HfZr$_2$Ir$_3$ (space group No. 71) | r²SCAN | mean atoms-in-molecules (AIM) basin volume for Hf 11.6 Å³ | mean atoms-in-molecules (AIM) basin volume for Zr 13.2 Å³ | mean atoms-in-molecules (AIM) basin volume for Ir 23.5 Å³